DFT results

DFT (r2SCAN) predicts that AlGe3N5 (P63mc) has a conventional cell volume of 197.6 Å³ and a number of formula units Z of 2. MACE-MPA-0 (machine-learned potential) predicts that IrNiGe2 (Pmn21) has a conventional cell volume (8 atoms) of 119.4 Å³ and a volume per atom of 14.92 Å³. DFT-PBEsol predicts that Co2Ag2Ru3 (Cm) has a conventional cell volume of 189.2 Å³ and a number of formula units Z of 2. DFT (r2SCAN) predicts that CuSbS (Pnma) has a conventional cell volume of 269.9 Å³ and a number of atoms in the cell of 12. DFT-PBE predicts that Ir2PtRuSi4 (Pm) has a conventional cell volume of 115.7 Å³ and a number of atoms in the cell of 8. DFT-PBEsol predicts that KNa2VO4 (I-42m) has a conventional cell volume (16 atoms) of 239.9 Å³. DFT-PBEsol gives Pt3Cu (R-3m) a conventional cell volume (hexagonal axes) of 170.9 Å³ and a number of atoms in the cell of 12. DFT (r2SCAN) gives Sc7Ru2Te2 (Imm2) a conventional cell volume of 483.8 Å³, a number of formula units Z of 2 and a volume per atom of 21.99 Å³.